{"compound": "orthorhombic SrAg2InAl", "space_group": "Imm2", "method": "DFT-r2SCAN", "strontium electric field gradient (Vzz) [×10²¹ V/m²]": -2.40, "quadrupole asymmetry parameter for strontium": 0.26, "absolute value of the nuclear quadrupole coupling constant of strontium [MHz]": 17.7, "frequency of the uppermost Sr NQR line [MHz]": 2.93, "indium electric field gradient (Vzz) [×10²¹ V/m²]": 6.07, "quadrupole asymmetry parameter for indium": 0.21}
{"compound": "hexagonal Zr2Ni3Ge", "space_group": "P63/mmc", "method": "DFT-r2SCAN", "shortest Ni–Ge bond length [Å]": 2.46, "shortest Zr–Ni bond length [Å]": 2.78}
{"compound": "2H-molybdenum disulfide", "space_group": "P63/mmc", "system": "beryllium-on-molybdenum substitution (Be_Mo)", "method": "r2SCAN+rVV10 with HSE06 band edges", "remark": "further charges may be stable", "zero-phonon energy for electron capture at a centre of charge 0 [eV]": 1.04, "lattice reorganization energy λ (e⁻ capture, initial q = 0) [eV]": 0.03, "peak photon energy emitted if electron capture by the 0 charge state is radiative [eV]": 1.01, "PL FWHM (300 K, electron capture, initial charge 0) [eV]": 0.09}
{"compound": "trigonal LaYCo2Ga2", "space_group": "P-3m1", "method": "DFT-r2SCAN", "E_form [eV per atom]": -0.33}
{"compound": "luberoite (Pt5Se4)", "method": "DFT-r2SCAN", "shear modulus μ [GPa]": 54, "Young modulus [GPa]": 144}
{"compound": "YAgO3", "space_group": "Pbcm", "method": "DFT-r2SCAN", "heat capacity per unit mass at constant volume and 298 K [kJ/(kg K)]": 0.405}
{"compound": "cubic MgPtNiIn", "space_group": "F-43m", "system": "+1% uniaxial strain along [111]", "method": "DFT-HSE06", "DOS within ~0.2 eV of EF [states/eV per atom]": 0.366, "avg. Fermi velocity vF [10⁵ m/s]": 9.458}
{"compound": "Ge(111) contacted by Ti3Au", "method": "r2SCAN with HSE06 band edges", "remark": "this method failed its lab check", "n-type Schottky barrier height [eV]": 0.31, "p-type Schottky barrier height [eV]": 0.34}